Calculated properties

| Formula | Symmetry | Theory | Cell volume V [Å³] | Number of atoms in the cell | Volume per atom [Å³] |
|---|---|---|---|---|---|
| tetragonal Hg-Tl-Pb compound HgTl₂Pb₂ | I4/mmm | r2SCAN meta-GGA | 298.6 | 10 | 29.86 |